First-principles data

* La2 O5 Pt2 [P42/m, no. 84]: HSE06 calculated smallest direct band-gap energy E_g,dir 3.28 eV, calculated E_gap with SO coupling 3.02 eV, calculated minimum vertical band gap in the presence of SOC 3.02 eV